Simulation summary

formula  space group  case  functional  remark  result
monoclinic hafnium(IV) oxide  P2_1/c, #14  (V_{Hf} + Sn_{Hf}) complex  r²SCAN  Sn_Hf–v_Hf(-4) may not be converged; Sn_Hf–v_Hf can rearrange into a lower defect  lowest total energy found for defects 4.54 Å apart minus that of the nearest pair in the -4 charge state 0.09 eV
alpha-aluminum(III) oxide  -  (V_{O} + Zn_{Al}) complex  r²SCAN  -  lowest total energy found for defects 3.22 Å apart minus that of the nearest pair in the +1 charge state 0.90 eV; lowest total energy found for defects 3.43 Å apart minus that of the nearest pair in the +1 charge state 0.91 eV; lowest total energy found for defects 3.56 Å apart minus that of the nearest pair in the +1 charge state 0.82 eV; lowest total energy found for defects 3.86 Å apart minus that of the nearest pair in the +1 charge state 0.55 eV; lowest total energy found for defects 4.16 Å apart minus that of the nearest pair in the +1 charge state 0.54 eV; lowest total energy found for defects 4.33 Å apart minus that of the nearest pair in the +1 charge state 0.75 eV
beta-gallium sesquioxide  -  (Si_{Ga} + Ca_{Ga}) complex  r²SCAN  -  lowest total energy found for defects 4.47 Å apart minus that of the nearest pair in the 0 charge state 0.31 eV
monoclinic zirconium(IV) oxide  -  (V_{O} + La_{Zr}) complex  r²SCAN  -  lowest total energy found for defects 4.91 Å apart minus that of the nearest pair in the +1 charge state 0.98 eV; lowest total energy found for defects 5.02 Å apart minus that of the nearest pair in the +1 charge state 0.92 eV